Computed values

When InZn2Hf2 (space group Cmmm, no. 65) is calculated with r²SCAN, the energy above hull is 0.0 meV/atom, the cohesive energy is 3.91 eV/atom, the states at Fermi level is 0.38 per eV per atom, the unenhanced Sommerfeld coefficient is 4.45 mJ/(mol K²), the density is 10.92 g/cm³ and the formation energy with spin-orbit coupling is -0.293 eV/atom.

We ran r²SCAN on Zn3Fe4 (space group I4/mmm, no. 139) and found that its energy above hull is 58 meV/atom, its cohesive energy is 3.26 eV/atom, its states at Fermi level is 0.55 per eV per atom, its unenhanced Sommerfeld coefficient is 9.17 mJ/(mol K²) and its density is 7.88 g/cm³.

We ran PBEsol+DMFT on Co3PdB2 (space group Fmm2, no. 42) and found that its electronic heat capacity coefficient γ is 36.000 mJ/(mol K²).

We ran r2SCAN+rVV10 on glassy 49.1Ta2O5·26.3Nb2O5·24.6GeO2 (remark: a learned potential made the glass) and found that its vibrational entropy at 300 K is 2.39 k_B per atom and its zero-point energy is 72.7 meV/atom.

We ran r²SCAN on RhNb3 (space group Pm-3n, no. 223) and found that its mean linear thermal expansion coefficient at 300 K is 5.634 10⁻⁶/K, its mean Grüneisen parameter at 300 K is 1.541, its heat capacity at constant pressure at 300 K is 97.28 J/(mol K) and its entropy at 298.15 K is 132.36 J/(mol K).

When NiTeS2 (space group R-3m, no. 166) is calculated with PBEsol+DMFT, the electronic heat capacity coefficient γ is 9.800 mJ/(mol K²).

When WLa2O6 (space group P212121, no. 19) is calculated with r²SCAN, the isochoric heat capacity (50 K) is 37.8 J/(mol K), the isochoric heat capacity (100 K) is 84.6 J/(mol K), the isochoric heat capacity (200 K) is 145.8 J/(mol K), the isochoric heat capacity (298 K) is 177.3 J/(mol K), the isochoric heat capacity (600 K) is 209.7 J/(mol K) and the isochoric heat capacity (1000 K) is 218.7 J/(mol K).

When Ag4Zn (space group Immm) is calculated with r²SCAN, the energy above hull is 17 meV/atom, the cohesive energy is 2.60 eV/atom, the states at Fermi level is 0.26 per eV per atom, the unenhanced Sommerfeld coefficient is 3.10 mJ/(mol K²) and the density is 9.91 g/cm³.

We ran r²SCAN on GaRh2Sr (space group R-3m, no. 166) and found that its energy above hull is 4 meV/atom, its cohesive energy is 4.47 eV/atom, its states at Fermi level is 0.50 per eV per atom, its unenhanced Sommerfeld coefficient is 4.76 mJ/(mol K²) and its density is 8.21 g/cm³.

We ran r²SCAN on Ta2CrRu5B2 (space group P4/mbm) and found that its energy above hull is 0.0 meV/atom, its cohesive energy is 6.79 eV/atom, its states at Fermi level is 0.35 per eV per atom, its unenhanced Sommerfeld coefficient is 8.3 mJ/(mol K²), its density is 12.31 g/cm³ and its formation energy with spin-orbit coupling is -0.467 eV/atom.

When LiMgPb2 (space group P4/mmm) is calculated with r²SCAN, the energy above hull is 16 meV/atom, the cohesive energy is 2.44 eV/atom, the states at Fermi level is 0.32 per eV per atom, the unenhanced Sommerfeld coefficient is 3.08 mJ/(mol K²), the density is 7.68 g/cm³ and the formation energy with spin-orbit coupling is -0.217 eV/atom.

We ran r²SCAN on Rh2ErGe2 (space group I4/mmm, no. 139) and found that its energy above hull is 0.0 meV/atom, its states at Fermi level is 0.47 per eV per atom, its unenhanced Sommerfeld coefficient is 5.55 mJ/(mol K²) and its density is 10.04 g/cm³.